DFT results

At the r2SCAN level, orthorhombic Zr2Au3Al4 (Cmce) shows a principal EFG component Vzz at the Zr site of 8.04 ×10²¹ V/m², a (Vxx − Vyy)/Vzz at the Zr site of 0.77, a size of the Zr NMR quadrupolar coupling CQ of 34.2 MHz and a highest NQR transition frequency for Zr of 9.40 MHz.
At the r2SCAN level, Sc3AgC (R-3c) shows a principal EFG component Vzz at the C site of 0.01 ×10²¹ V/m².
At the r2SCAN+U+rVV10 level, rhombohedral CaAg2MnBr6 (R-3) shows a principal EFG component Vzz at the Ag site of 2.17 ×10²¹ V/m², a (Vxx − Vyy)/Vzz at the Ag site of 0.00, a principal EFG component Vzz at the Ca site of -0.30 ×10²¹ V/m², a (Vxx − Vyy)/Vzz at the Ca site of 0.00, a size of the Ca NMR quadrupolar coupling CQ of 0.299 MHz and a highest NQR transition frequency for Ca of 0.064 MHz.
According to r2SCAN, trigonal Rb3CaAs2O6 (P-3m1) has a principal EFG component Vzz at the Ca site of 0.23 ×10²¹ V/m², a (Vxx − Vyy)/Vzz at the Ca site of 0.00, a size of the Ca NMR quadrupolar coupling CQ of 0.230 MHz, a highest NQR transition frequency for Ca of 0.049 MHz, a principal EFG component Vzz at the As site of -14.3 ×10²¹ V/m² and a (Vxx − Vyy)/Vzz at the As site of 0.00.
According to r2SCAN+rVV10, rhombohedral Tl3PaSb3S8 (R-3m) has a principal EFG component Vzz at the Tl site of -7.93 ×10²¹ V/m², a (Vxx − Vyy)/Vzz at the Tl site of 0.60, a principal EFG component Vzz at the Sb site of 3.44 ×10²¹ V/m², a (Vxx − Vyy)/Vzz at the Sb site of 0.86, a size of the Sb NMR quadrupolar coupling CQ of 45.1 MHz and a highest NQR transition frequency for Sb of 12.2 MHz.
According to r2SCAN, YMnCoP2 (I-4m2) has a principal EFG component Vzz at the Co site of -1.26 ×10²¹ V/m², a (Vxx − Vyy)/Vzz at the Co site of 0.00, a size of the Co NMR quadrupolar coupling CQ of 12.8 MHz, a highest NQR transition frequency for Co of 2.75 MHz, a principal EFG component Vzz at the P site of 5.18 ×10²¹ V/m² and a (Vxx − Vyy)/Vzz at the P site of 0.53.
At the r2SCAN level, YInS3 (R-3) shows a principal EFG component Vzz at the Y site of 1.20 ×10²¹ V/m², a (Vxx − Vyy)/Vzz at the Y site of 0.00, a principal EFG component Vzz at the In site of 2.05 ×10²¹ V/m², a (Vxx − Vyy)/Vzz at the In site of 0.00, a size of the In NMR quadrupolar coupling CQ of 38.2 MHz and a highest NQR transition frequency for In of 6.37 MHz.
At the r2SCAN+rVV10 level, triclinic CsY10C4I18 (P-1) shows a principal EFG component Vzz at the Cs site of -2.54 ×10²¹ V/m², a (Vxx − Vyy)/Vzz at the Cs site of 0.44, a size of the Cs NMR quadrupolar coupling CQ of 0.210 MHz and a highest NQR transition frequency for Cs of 0.044 MHz.